Calculated properties

Compound, Method, Remark, Result
"Cs2S(001)/Si(111) interface, lattice match 3", r2SCAN+rVV10 with HSE06 band edges, -, valence-band edge of Cs2S above that of Si -0.840 eV; conduction-band edge of Cs2S above that of Si 1.26 eV
ZnGeO3(0001)/rhombohedral MoS2(0001) interface, r2SCAN+rVV10 with HSE06 band edges, -, valence-band edge of ZnGeO3 above that of MoS2 -1.17 eV; conduction-band edge of ZnGeO3 above that of MoS2 1.88 eV
"InN(11-20)/YCuO2(11-20) interface, lattice match 2", r2SCAN+rVV10 with HSE06 band edges, -, valence-band edge of InN above that of YCuO2 0.418 eV; conduction-band edge of InN above that of YCuO2 -2.83 eV
Ba3Nb2O8(0001)/cubic GeTe(100) interface, r2SCAN+rVV10 with HSE06 band edges, -, valence-band edge of Ba3Nb2O8 above that of GeTe -1.81 eV; conduction-band edge of Ba3Nb2O8 above that of GeTe 4.09 eV
monoclinic HfO2(10-1)/Zr3N4(100) interface, r2SCAN+rVV10 with HSE06 band edges, -, valence-band edge of HfO2 above that of Zr3N4 -2.39 eV; conduction-band edge of HfO2 above that of Zr3N4 1.32 eV
HfSiO4(100)/hexagonal CdS(10-10) interface, r2SCAN+rVV10 with HSE06 band edges, -, valence-band edge of HfSiO4 above that of CdS -2.94 eV; conduction-band edge of HfSiO4 above that of CdS 2.16 eV
Cu2GeSe3(010)/P(010) interface, r2SCAN+rVV10 with HSE06 band edges, -, valence-band edge of Cu2GeSe3 above that of P -0.55 eV; conduction-band edge of Cu2GeSe3 above that of P -0.46 eV
"CsS(101)/CaBr2(010) interface, lattice match 2", r2SCAN+rVV10 with HSE06 band edges, -, valence-band edge of CsS above that of CaBr2 4.48 eV; conduction-band edge of CsS above that of CaBr2 1.30 eV
Li2Te(111)/La2O2Te(103) interface, r2SCAN+rVV10 with HSE06 band edges, -, valence-band edge of Li2Te above that of La2O2Te -0.531 eV; conduction-band edge of Li2Te above that of La2O2Te -0.228 eV
PrBr3(10-10)/Th3N4(0001) interface, r2SCAN+rVV10 with HSE06 band edges, 4f levels left out, valence-band edge of PrBr3 above that of Th3N4 -3.01 eV; conduction-band edge of PrBr3 above that of Th3N4 -0.93 eV
I-43d Bi4Ge3O12(100) on P4/nmm SnO(001), r2SCAN+rVV10 with HSE06 band edges, -, valence-band edge of Bi4Ge3O12 above that of SnO -3.06 eV
InSe(0001) (P-6m2)/RbLuS2(0001) interface, r2SCAN+rVV10 with HSE06 band edges, -, valence-band edge of InSe above that of RbLuS2 -1.29 eV; conduction-band edge of InSe above that of RbLuS2 -3.42 eV
MgF2(101)/BaGeO3(001) interface, r2SCAN+rVV10 with HSE06 band edges, -, valence-band edge of MgF2 above that of BaGeO3 -2.15 eV; conduction-band edge of MgF2 above that of BaGeO3 1.98 eV
monoclinic Al2O3(100)/RuP2(101) interface, r2SCAN+rVV10 with HSE06 band edges, -, valence-band edge of Al2O3 above that of RuP2 -3.04 eV; conduction-band edge of Al2O3 above that of RuP2 2.55 eV
F-43m BP(110) on P21/c SrNb2O6(010), r2SCAN+rVV10 with HSE06 band edges, -, valence-band edge of BP above that of SrNb2O6 3.37 eV; conduction-band edge of BP above that of SrNb2O6 0.815 eV
LaAsTe(001)/BaSnO3(100) interface, r2SCAN+rVV10 with HSE06 band edges, -, valence-band edge of LaAsTe above that of BaSnO3 3.04 eV; conduction-band edge of LaAsTe above that of BaSnO3 0.910 eV